DFT results

r²SCAN and r²SCAN+rVV10 run on WMoSeS3 [P3m1, trigonal] finished: max. EO coefficient rij = 0.19 pm/V, largest EO figure of merit n³r = 4.79 pm/V, maximum electro-optic figure of merit n³r/ε (ε along the field) = 0.50 pm/V
r²SCAN run on LaYO2(CN2) [P3m1, trigonal] finished: max. EO coefficient rij = 1.47 pm/V, largest EO figure of merit n³r = 10.9 pm/V, maximum electro-optic figure of merit n³r/ε (ε along the field) = 0.91 pm/V
r²SCAN run on Sr3C3Te [P-6m2, hexagonal] finished: max. EO coefficient rij = 2.54 pm/V, largest EO figure of merit n³r = 26.5 pm/V, maximum electro-optic figure of merit n³r/ε (ε along the field) = 2.03 pm/V